Simulation summary

Formula, Symmetry, experiment, Functional, Vibrational entropy (50 K) [J/(mol K)], Vibrational entropy (100 K) [J/(mol K)], Vibrational entropy (200 K) [J/(mol K)], Vibrational entropy (298 K) [J/(mol K)], Vibrational entropy (600 K) [J/(mol K)], Vibrational entropy (1000 K) [J/(mol K)]
antimony selenide (Sb2Se3), C2/m, "Sb2Se3 (orthorhombic, Pnma): standard entropy = 212.1 J/(mol K) (298 K)", r²SCAN+rVV10, 40.0, 96.0, 171.5, 219.5, 305.0, 368.5